DFT results

Q: What does r2SCAN+D3(BJ) give for BeZnSe₂ (R-3m, #166)?
A: The formation enthalpy is -0.4 eV atom⁻¹.

Q: What does r2SCAN+rVV10 give for BaSn₃S₆ (P2₁/m, #11)?
A: The elastic modulus c11 is 80.0 GPa, the elastic modulus c12 is 28.0 GPa, the elastic modulus c13 is 32.2 GPa, the elastic modulus c22 is 99.7 GPa, the elastic modulus c23 is 36.7 GPa and the elastic modulus c33 is 88.4 GPa.

Task: estimate the DFT (r2SCAN) result for SrZrPt₂Zn₂ (P-3m1, #164).
Answer: average net Bader charge per Sr atom 1.42 e, average net Bader charge per Zr atom 1.74 e, average net Bader charge per Pt atom -1.59 e and average net Bader charge per Zn atom 0.01 e

Task: estimate the r2SCAN+U+rVV10 result for Ni₃Ge₂O₅(OH)₄ (P31m, #157).
Answer: volume 10 Å^3/atom